When Sr2Pr3As4Br [P6_3/mmc] (temperature: 300) is calculated with r2SCAN+rVV10, the r2SCAN BTE 4ph share of heat-carrying phonon scattering at T = 300 K is 18.0 % and the phonon mean-free-path at a normalised accumulated thermal conductivity of 0.5 at 300 K (Peierls–Boltzmann equation, r²SCAN) is 18.2 nm.
We ran r2SCAN on Ba3Sn2 [P4/mbm] (temperature: 300) and found that its r2SCAN BTE 4ph share of heat-carrying phonon scattering at T = 300 K is 11.0 % and its phonon mean-free-path at a normalised accumulated thermal conductivity of 0.5 at 300 K (Peierls–Boltzmann equation, r²SCAN) is 13.0 nm.
When tetragonal Y2Ge2O7 (temperature: 300) is calculated with r2SCAN, the r2SCAN BTE 4ph share of heat-carrying phonon scattering at T = 300 K is 8.0 % and the phonon mean-free-path at a normalised accumulated thermal conductivity of 0.5 at 300 K (Peierls–Boltzmann equation, r²SCAN) is 39.3 nm.